DFT-r2SCAN gives Aurivillius-phase W2Bi2O9 in Pbcn, no. 60 a net magnetic moment of 0.00 μB per formula unit.

r²SCAN+U predicts that Nb2Ti3Ni3Li4O16 in Cm, no. 8 has a net magnetic moment of 0.00 μB/formula unit.

DFT-HSE06 gives W2CuYO8 in P2/c, no. 13 a total spin moment per formula unit of 0.00 μB.

DFT-PBE predicts that FeIrMn2 in Fm-3m (remark: another spin order may be lower) has a net moment of 7.04 μB/formula unit.

DFT-r2SCAN predicts that Ni2Sc2B2C3 in I4/mmm, no. 139 has a magnetic moment of 0.32 μB/formula unit.

DFT-PBEsol predicts that dichromium carbide in P-31m, no. 162 has a magnetic moment of 0.00 μB per formula unit.

r²SCAN+U gives FeTlO3 in Pnma, no. 62 a total spin moment of 0.00 μB per formula unit.

DFT-r2SCAN gives NaTaO3 in Cmcm a net magnetic moment of 0.00 μB/formula unit.